Calculated properties

DFT-r2SCAN run on SnFeHf (Cmcm, No. 63) finished: mean Bader basin volume V_Bader of Hf = 16.2 Å^3, mean Bader basin volume V_Bader of Fe = 14.5 Å^3, mean Bader basin volume V_Bader of Sn = 23.1 Å^3
DFT-r2SCAN run on Al₂GaCo₅B₂ (P4/mbm, No. 127) finished: mean Bader basin volume V_Bader of Co = 12.5 Å^3, mean Bader basin volume V_Bader of Ga = 11.4 Å^3, mean Bader basin volume V_Bader of Al = 5.2 Å^3, mean Bader basin volume V_Bader of B = 8.0 Å^3
DFT-r2SCAN run on NpEuP₂ (R-3m, No. 166) finished: mean Bader basin volume V_Bader of Eu = 19.5 Å^3, mean Bader basin volume V_Bader of Np = 20.9 Å^3, mean Bader basin volume V_Bader of P = 29.3 Å^3
DFT-r2SCAN run on SnPtGe (F-43m, No. 216) finished: mean Bader basin volume V_Bader of Pt = 23.4 Å^3, mean Bader basin volume V_Bader of Sn = 19.7 Å^3, mean Bader basin volume V_Bader of Ge = 18.4 Å^3
DFT-r2SCAN run on RbTlB₂H₈ (R-3m, No. 166) finished: mean Bader basin volume V_Bader of Rb = 27.8 Å^3, mean Bader basin volume V_Bader of Tl = 32.3 Å^3, mean Bader basin volume V_Bader of B = 4.1 Å^3, mean Bader basin volume V_Bader of H = 11.2 Å^3
DFT-r2SCAN run on VTi₇N₈ (Fm-3m, No. 225) finished: mean Bader basin volume V_Bader of Ti = 7.6 Å^3, mean Bader basin volume V_Bader of V = 8.2 Å^3, mean Bader basin volume V_Bader of N = 11.2 Å^3
DFT-r2SCAN run on Zn₃Pt₄Ca₂Ge (P-4m2, No. 115) finished: mean Bader basin volume V_Bader of Ca = 13.7 Å^3, mean Bader basin volume V_Bader of Pt = 25.1 Å^3, mean Bader basin volume V_Bader of Zn = 13.6 Å^3, mean Bader basin volume V_Bader of Ge = 16.5 Å^3
DFT-r2SCAN run on Sc2Ni21B6 (Fm-3m) finished: mean Bader basin volume V_Bader of Sc = 9.5 Å^3, mean Bader basin volume V_Bader of Ni = 10.7 Å^3, mean Bader basin volume V_Bader of B = 7.2 Å^3
DFT-r2SCAN run on Y4Rh9Si5 (R-3m) finished: mean Bader basin volume V_Bader of Y = 14.8 Å^3, mean Bader basin volume V_Bader of Rh = 19.2 Å^3, mean Bader basin volume V_Bader of Si = 12.1 Å^3
DFT-r2SCAN run on Ni₃CaBaGe₂ (Pmma, No. 51) finished: mean Bader basin volume V_Bader of Ba = 27.7 Å^3, mean Bader basin volume V_Bader of Ca = 15.8 Å^3, mean Bader basin volume V_Bader of Ni = 15.8 Å^3, mean Bader basin volume V_Bader of Ge = 24.6 Å^3
r2SCAN+rVV10 run on Au₂SiS₃ (Cmc2₁, No. 36) finished: mean Bader basin volume V_Bader of Au = 24.4 Å^3, mean Bader basin volume V_Bader of Si = 6.0 Å^3, mean Bader basin volume V_Bader of S = 26.4 Å^3
DFT-r2SCAN run on SnInAg₂Sr (Imm2, No. 44) finished: mean Bader basin volume V_Bader of Sr = 21.1 Å^3, mean Bader basin volume V_Bader of Ag = 25.3 Å^3, mean Bader basin volume V_Bader of In = 25.5 Å^3, mean Bader basin volume V_Bader of Sn = 31.0 Å^3
DFT-r2SCAN run on Bi₂Pd₂ScY (Pm, No. 6) finished: mean Bader basin volume V_Bader of Y = 16.2 Å^3, mean Bader basin volume V_Bader of Sc = 12.6 Å^3, mean Bader basin volume V_Bader of Pd = 24.2 Å^3, mean Bader basin volume V_Bader of Bi = 32.7 Å^3
r2SCAN+U run on uranium(V) oxide (C2/c, No. 15) finished: mean Bader basin volume V_Bader of U = 15.9 Å^3, mean Bader basin volume V_Bader of O = 16.2 Å^3
DFT-r2SCAN run on Cu₂YLaAs₄ (P4mm, No. 99) finished: mean Bader basin volume V_Bader of La = 21.2 Å^3, mean Bader basin volume V_Bader of Y = 15.1 Å^3, mean Bader basin volume V_Bader of Cu = 13.1 Å^3, mean Bader basin volume V_Bader of As = 23.9 Å^3
DFT-r2SCAN run on Al₂GeO₄ (Ama2, No. 40) finished: mean Bader basin volume V_Bader of Al = 3.6 Å^3, mean Bader basin volume V_Bader of Ge = 20.2 Å^3, mean Bader basin volume V_Bader of O = 17.2 Å^3